Simulation summary

crystal; method; remark; average Born effective charge of As [e]; average Born effective charge of Ge [e]; average Born effective charge of S [e]; average Born effective charge of Te [e]
glassy Ge12As30Te26S32 (at.%); r2SCAN+rVV10; a learned potential made the glass; 1.08; 2.65; -1.64; -0.46